Simulation summary

* GaTaOBr₄ [#5]: r²SCAN+rVV10 density of states effective mass of holes 1.0 m_e, Nv at 300 K 2.6e+19 cm⁻³, splitting of the top two valence bands 0.90 eV
* C₁₀H₁₀AgF₆N₄PS [#18]: r²SCAN+rVV10 density of states effective mass of holes 8.9 m_e, Nv at 300 K 6.6e+20 cm⁻³, splitting of the top two valence bands 0.00 eV